Calculated properties

Calculations on Hf$_6$NbSn$_2$ (P$\bar{6}$2m) with DFT-r2SCAN yield a unit-cell volume of 198.2 Å³, a number of formula units Z of 1 and a volume per atom of 22.02 Å³. With MACE-MPA-0 (machine-learned potential), we obtain for NdBiO2Te (P21/m) a unit cell volume of 226.9 Å³, a number of formula units Z of 2 and a volume per atom of 22.69 Å³. Calculations on Pd$_2$CuSn$_2$ (C2/m) with DFT-HSE06 yield a volume of the unit cell of 184.9 Å³ and a number of atoms in the cell of 10. Calculations on LiNi2FeO4 (I4/mmm) with r2SCAN+U yield a unit-cell volume (16 atoms) of 143.5 Å³. Calculations on mohite (Cu$_2$SnS$_3$) with r2SCAN+D3 yield a unit cell volume of 471.1 Å³ and a number of formula units Z of 4. Calculations on β1-PdZn with DFT-PBE yield a unit cell volume of 28.91 Å³ and a number of formula units Z of 1. Calculations on Ga$_5$Sn (Cmmm) with DFT-r2SCAN yield a cell volume (12 atoms) of 235.6 Å³. With MACE-MPA-0+D3(BJ) (machine-learned potential), we obtain for AgSO$_3$ (P2$_1$/m) a conventional cell volume of 259.7 Å³ and a number of atoms in the cell of 20. With SG4, we obtain for Ti$_4$ZnC$_2$S (P$\bar{6}$m2) a cell volume of 102.2 Å³ and a number of formula units Z of 1. With DFT-HSE06, we obtain for (NH4)2Rb3Al4TaF22 (P1) a volume of the conventional unit cell of 501.6 Å³, a number of atoms in the cell of 40 and a volume per atom of 12.54 Å³. With DFT-r2SCAN, we obtain for chalcopyrite ZnSnAs$_2$ a volume of the unit cell (Z = 4) of 404.7 Å³ and a volume per atom of 25.29 Å³. With DFT-PBEsol, we obtain for Sr2RhO4 (I4/mmm) a volume of the conventional unit cell (Z = 2) of 188.2 Å³.